Calculated properties

BaTiIrO6 (P312) | DFT (r2SCAN) | electrons per atom (filled shells, Ba 5p) 5.9 | band centre from the valence band top (filled shells, Ba 5p) -10.77 eV | electrons per atom (filled shells, Ti 3d) 1.9 | band centre from the valence band top (filled shells, Ti 3d) -3.54 eV | electrons per atom (filled shells, Ir 5d) 6.0 | band centre from the valence band top (filled shells, Ir 5d) -5.01 eV